First-principles data

Y₂NiP in Amm2 was studied in r2SCAN, where its mean interband ε2 from 800 to 2500 nm equals 19.